{"compound": "Al₃In₃P₂Sb₄", "space_group": "P3m1", "method": "optB88-vdW", "unit cell volume [Å³]": 356.6, "number of atoms in the cell": 12}
{"compound": "FeB-type hafnium monosilicide", "space_group": "Pnma", "method": "r²SCAN", "unit-cell volume (8 atoms) [Å³]": 135.4}
{"compound": "Mo₅Ta", "space_group": "P2/m", "method": "DFT-LDA", "unit cell volume [Å³]": 92.66, "number of atoms in the cell": 6}
{"compound": "Cu₂Ta₃", "space_group": "I4/mmm", "method": "SevenNet-0 (machine-learned potential)", "cell volume V [Å³]": 159.7, "number of formula units Z": 2}
{"compound": "TiPt3Au2", "space_group": "Cmmm", "method": "EAM (force field)", "cell volume (12 atoms) [Å³]": 193.5, "volume per atom [Å³]": 16.12}
{"compound": "GaZnBa", "space_group": "P6̄m2", "method": "r²SCAN", "volume of the conventional unit cell [Å³]": 85.86, "number of atoms in the cell": 3, "volume per atom [Å³]": 28.62}
{"compound": "MoWN₂", "space_group": "Pnnm", "method": "DFT-LDA", "cell volume V [Å³]": 77.57, "number of atoms in the cell": 8}
{"compound": "AgNiY₂", "space_group": "Amm2", "method": "PET-OMat-S (machine-learned potential)", "cell volume V (Z = 2) [Å³]": 180.5, "volume per atom [Å³]": 22.56}